Calculated properties

formula & space group & system & theory & result \\
\hline
silver indium selenide AgIn5Se8 & P-42m, #111 & temperature: 300 & HSE06 & lattice thermal conductivity along c at 300 K by the Boltzmann equation in HSE06 1.42 W/(m K) \\
barium lutetium oxide Ba2Lu2O5 & Ima2, #46 & - & r2SCAN & nearest neighbours (Lu–O) 2.08 Å; nearest neighbours (Ba–O) 2.66 Å \\